{"compound": "InAl2P3", "space_group": "No. 9", "system": "vacant P site (Va_P), 4a position with (x, y, z) = (0.14, 0.09, 0.39)", "method": "r2SCAN with HSE06 band edges", "number of unpaired electrons (q = +3)": 0.00, "number of unpaired electrons (q = +1)": 0.00, "number of unpaired electrons (q = 0)": 1, "number of unpaired electrons (q = -1)": 0.00}
{"compound": "rutile TiO2", "system": "Al interstitial defect (Al_i)", "method": "r2SCAN with HSE06 band edges", "remark": "further charges may be stable", "number of unpaired electrons (q = +3)": 0.00, "number of unpaired electrons (q = +2)": 1}
{"compound": "Li4P2S6", "space_group": "No. 164", "system": "As incorporated on the S sublattice (As_S), Wyckoff site 6i, x = 0.23, y = 0.77, z = 0.24", "method": "r2SCAN with HSE06 band edges", "number of unpaired electrons (q = +3)": 0.00, "number of unpaired electrons (q = +2)": 1, "number of unpaired electrons (q = +1)": 0.00, "number of unpaired electrons (q = 0)": 1, "number of unpaired electrons (q = -1)": 0.00}
{"compound": "CuZn2InSe4", "space_group": "No. 121", "system": "vacant Zn site (Va_Zn)", "method": "r2SCAN with HSE06 band edges", "remark": "further charges may be stable", "number of unpaired electrons (q = -1)": 1, "number of unpaired electrons (q = -2)": 0.00}
{"compound": "V2O5", "space_group": "Pnma", "system": "O vacancy, site 4c at 0.29 0.25 0.88", "method": "r2SCAN+rVV10 with HSE06 band edges", "remark": "further charges may be stable", "number of unpaired electrons (q = +2)": 0.00, "number of unpaired electrons (q = +1)": 1}